DFT results

Calculations on AgRh3La6 (P2_1/m) with r²SCAN yield an energy above the convex hull of 17 meV per atom, a cohesive energy E_c of 4.86 eV atom⁻¹, a DOS at the Fermi level of 0.59 per eV per atom, a bare Sommerfeld coefficient of 13.9 mJ/(mol K²) and a density ρ of 6.91 g/cm^3.
With r²SCAN, we obtain for Pd8Mn2Ti (C2/m) an energy above the convex hull of 42 meV per atom, a cohesive energy E_c of 4.46 eV atom⁻¹, a DOS at the Fermi level of 0.45 per eV per atom, a bare Sommerfeld coefficient of 11.7 mJ/(mol K²) and a density ρ of 10.25 g/cm^3.
Calculations on Ni4ZrSb (F-43m) (under biaxial strain of -1.2% in the (001) plane) with PBEsol+DMFT yield a coefficient of the T-linear term in the electronic heat capacity of 42.180 mJ/(mol K²).
With r²SCAN, we obtain for perovskite NbCaO3 a vibrational entropy S_vib at T = 50 K of 4.0 J/(mol K), a vibrational entropy S_vib at T = 100 K of 21.0 J/(mol K), a vibrational entropy S_vib at T = 200 K of 63.5 J/(mol K), a vibrational entropy S_vib at T = 298 K of 100.0 J/(mol K), a vibrational entropy S_vib at T = 600 K of 177.0 J/(mol K) and a vibrational entropy S_vib at T = 1000 K of 238.0 J/(mol K).
Calculations on the AlCu3Ti2(10-10) surface (P6_3/mmc) (4.3 Å thin film) with PBEsol+DMFT yield a coefficient of the T-linear term in the electronic heat capacity of 41.880 mJ/(mol K²).
With r2SCAN+U, we obtain for NiMgAgF6 (C2/c) a heat capacity C_v at 50 K of 32.4 J/(mol K), a heat capacity C_v at 100 K of 88.2 J/(mol K), a heat capacity C_v at 200 K of 160.2 J/(mol K), a heat capacity C_v at 298 K of 189.9 J/(mol K), a heat capacity C_v at 600 K of 215.1 J/(mol K) and a heat capacity C_v at 1000 K of 220.5 J/(mol K).
Calculations on GdSb2 (Cmce) with r2SCAN+rVV10 yield an energy above the convex hull of 14 meV per atom, a cohesive energy E_c of 4.18 eV atom⁻¹, a DOS at the Fermi level of 0.25 per eV per atom, a bare Sommerfeld coefficient of 1.77 mJ/(mol K²), a density ρ of 7.95 g/cm^3 and a formation energy with SOC of -0.893 eV atom⁻¹.
Calculations on amorphous Sn0.47Zn0.3Zr0.23O1.7 with r2SCAN+rVV10 (remark: a learned potential made the glass) yield a vibrational entropy at room temperature of 2.44 k_B per atom and an E_ZPE of 65.8 meV per atom.
Calculations on MgSr (C2/m) with r²SCAN yield an energy above the convex hull of 65 meV per atom, a cohesive energy E_c of 1.77 eV atom⁻¹, a DOS at the Fermi level of 0.71 per eV per atom, a bare Sommerfeld coefficient of 3.34 mJ/(mol K²) and a density ρ of 2.51 g/cm^3.
Calculations on Ir3SrB2 (P6/mmm) with r²SCAN yield an energy above the convex hull of 34 meV per atom, a cohesive energy E_c of 6.50 eV atom⁻¹, a DOS at the Fermi level of 0.16 per eV per atom, a bare Sommerfeld coefficient of 2.28 mJ/(mol K²), a density ρ of 13.86 g/cm^3 and a formation energy with SOC of -0.551 eV atom⁻¹.
Calculations on ZnNi2Tb2 (Immm) with r²SCAN yield an energy above the convex hull of 0.0 meV per atom, a DOS at the Fermi level of 0.57 per eV per atom, a bare Sommerfeld coefficient of 6.75 mJ/(mol K²) and a density ρ of 9.16 g/cm^3.
With PBEsol+DMFT, we obtain for the NiZr2Si2(010) surface (C2/m) (5.8 Å thin film) a coefficient of the T-linear term in the electronic heat capacity of 12.860 mJ/(mol K²).
With r²SCAN, we obtain for Al5As3Se3 (Pmm2) a heat capacity C_v at 50 K of 67 J/(mol K), a heat capacity C_v at 100 K of 136 J/(mol K), a heat capacity C_v at 200 K of 214 J/(mol K), a heat capacity C_v at 298 K of 243 J/(mol K), a heat capacity C_v at 600 K of 266 J/(mol K) and a heat capacity C_v at 1000 K of 272 J/(mol K).
Calculations on SnNi12Ge3 (P4/mmm) with r²SCAN yield an energy above the convex hull of 8 meV per atom, a cohesive energy E_c of 4.63 eV atom⁻¹, a DOS at the Fermi level of 0.44 per eV per atom, a bare Sommerfeld coefficient of 16.6 mJ/(mol K²), a density ρ of 9.47 g/cm^3 and a formation energy with SOC of -0.209 eV atom⁻¹.
Calculations on In5CoFe4 (P4/mmm) with PBEsol+DMFT yield a coefficient of the T-linear term in the electronic heat capacity of 150.0 mJ/(mol K²).
Calculations on Al9Co2Sr (P6/mmm) with r²SCAN yield a vibrational entropy S_vib at T = 50 K of 17 J/(mol K), a vibrational entropy S_vib at T = 100 K of 71 J/(mol K), a vibrational entropy S_vib at T = 200 K of 197 J/(mol K), a vibrational entropy S_vib at T = 298 K of 295 J/(mol K), a vibrational entropy S_vib at T = 600 K of 490 J/(mol K) and a vibrational entropy S_vib at T = 1000 K of 640 J/(mol K).
Calculations on Ni8ScLa3 (R3m) with r²SCAN yield an energy above the convex hull of 41 meV per atom, a cohesive energy E_c of 4.71 eV atom⁻¹, a DOS at the Fermi level of 0.51 per eV per atom, a bare Sommerfeld coefficient of 14.3 mJ/(mol K²) and a density ρ of 8.28 g/cm^3.
With r²SCAN, we obtain for NiTeSe2 (R-3m) an energy above the convex hull of 87 meV per atom, a cohesive energy E_c of 3.15 eV atom⁻¹, a DOS at the Fermi level of 0.52 per eV per atom, a bare Sommerfeld coefficient of 4.92 mJ/(mol K²), a density ρ of 6.31 g/cm^3 and a formation energy with SOC of -0.160 eV atom⁻¹.
With r²SCAN, we obtain for Ga2BaH2 (P-3m1) a heat capacity C_v at 50 K of 32.0 J/(mol K), a heat capacity C_v at 100 K of 57.5 J/(mol K), a heat capacity C_v at 200 K of 73.5 J/(mol K), a heat capacity C_v at 298 K of 84.5 J/(mol K), a heat capacity C_v at 600 K of 106.0 J/(mol K) and a heat capacity C_v at 1000 K of 116.5 J/(mol K).
With r²SCAN, we obtain for Zn2Au3Sc (P-3m1) an energy above the convex hull of 45 meV per atom, a cohesive energy E_c of 3.36 eV atom⁻¹, a DOS at the Fermi level of 0.35 per eV per atom, a bare Sommerfeld coefficient of 4.92 mJ/(mol K²), a density ρ of 12.56 g/cm^3 and a formation energy with SOC of -0.504 eV atom⁻¹.
With r²SCAN, we obtain for Ti3WIr2 (P4/mmm) an energy above the convex hull of 57 meV per atom, a cohesive energy E_c of 6.72 eV atom⁻¹, a DOS at the Fermi level of 0.59 per eV per atom, a bare Sommerfeld coefficient of 8.40 mJ/(mol K²), a density ρ of 13 g/cm^3 and a formation energy with SOC of -0.670 eV atom⁻¹.
Calculations on Ti8Si (P-3m1) with PET-OMat, harmonic, on a structure that the potential relaxed and DFT didn't yield an ω_upper/ω_lower of the lowest phonon gap (MLIP, 1 if none) of 1, an E_ZP (ML potential) of 36.5 meV per atom and a vibrational entropy at 298 K from a machine-learning potential of 259.2 J/(mol K).
Calculations on amorphous Si56Ge36Ca8 oxide with r2SCAN+rVV10 (remark: a learned potential made the glass) yield a vibrational entropy at room temperature of 1.97 k_B per atom and an E_ZPE of 92.6 meV per atom.
Calculations on GaZn2F8 (P-1) with r2SCAN+rVV10 yield an energy above the convex hull of 113 meV per atom, a cohesive energy E_c of 3.62 eV atom⁻¹, a DOS at the Fermi level of 0.41 per eV per atom, a bare Sommerfeld coefficient of 10.7 mJ/(mol K²) and a density ρ of 4.58 g/cm^3.